Calculated properties

| Compound | Symmetry | Case | Theory | Result |
|---|---|---|---|---|
| IrO2Cl | Cmcm | - | r2SCAN, from the optical spectrum | plasma energy of the free electrons 4.21 eV |
| GeMo2Te5 | P3m1 | - | rev-vdW-DF2 | formation energy -0.15 eV per atom |
| Ba3Fe4MoO12 | R3 | - | r2SCAN+U | density 4.61 g/cm³; energy above competing phases 42 meV/atom |
| NiSi2 | Fm-3m | +4.5% shear strain between [001] and [110] | LDA | density of states within about 0.2 eV of the Fermi level 0.301 states/eV per atom; mean Fermi velocity 6.418 10⁵ m/s |
| RbLaO2 | R-3m | - | r²SCAN | density 5.38 g/cm³; energy above competing phases -102 meV/atom; cohesive energy 5.42 eV/atom |
| LiY3SiSe6S | P21 | - | HSE | calculated band gap 2.67 eV |
| InAl3P2As2 | P-4m2 | - | GGA-PBEsol | electron effective mass 0.35 electron masses |
| stannite-type Cu2ZnGeS4 | - | - | r²SCAN | magnetic moment 0.00 μB per atom |